DFT results

Formula & Symmetry & Method & Unscreened intraband plasma energy [eV] & Minimum unscreened plasma energy over polarizations [eV] & Position of the lowest plasmon resonance [eV] & Percentage of solar radiation absorbed by an opaque slab [%] & Daylight transmission at 10 nm thickness [%] & Hyperbolic bandwidth [eV] \\
\hline
LaMgIr & P-62m & r2SCAN & 2.50 & 2.36 & 12.31 & 41 & 23 & 0.00 \\